DFT results

* baddeleyite-type TiO2 (space group P21/c), Ta on Ti's site: HSE06 (remark: further charges may be stable) trap level Et − Ev (0/+) 3.53 eV, donor ionization energy (0/+) 0.30 eV
* CaF₂ (space group Fm3̄m, No. 225), O_F: r2SCAN acceptor ionization energy (-/0) 3.07 eV
* diamond cubic Si, Niᵢ–Se_Si center: r2SCAN trap level Et − Ev (+/2+) 0.14 eV, trap level Et − Ev (0/+) 0.43 eV
* KCu₄AsS₄ (space group P2₁, No. 4), Mg_Cu, site 2a: 0.42 0.12 0.87: DD-RSH-CAM (remark: further charges may be stable) trap level Et − Ev (-/+) 1.96 eV, trap depth Ec − Et (-/+) 0.83 eV